First-principles data

sodium zinc oxide (Na2ZnO2) (P21/c); r2SCAN meta-GGA; K_0 68 GPa
sodium yttrium tin telluride (NaYSnTe3) (Imm2), temperature: 300; Boltzmann equation in r2SCAN+rVV10; κ_l,avg (300 K, phonon BTE, r2SCAN) 1.90 W/(m K); worst-direction phonon thermal conductivity k_ph at 300 K (Boltzmann transport, r2SCAN) 0.90 W/(m K); ratio of largest to smallest principal lattice thermal conductivity at 300 K from the phonon Boltzmann equation at the r²SCAN level 3.64; ⟨Γ/ω⟩ (phonon BTE, r2SCAN, 300 K) 3.39 %; ratio of coherence conductivity κ_c to total lattice thermal conductivity κ_L at 300 K (BTE with the r2SCAN functional) 7.99 %
Hf-Zr-Zn compound HfZr6Zn2 (P-1); r2SCAN meta-GGA; hyperbolic spectral bandwidth Δ(ħω) 0.00 eV; avg. Im ε_inter for λ from 800 to 2500 nm 58
C3H5ClCu2N4S (C2/c); r2SCAN+rVV10; formation energy relative to the convex hull 300 meV per atom; E_coh per atom 4.21 eV per atom; density 2.56 g/cm³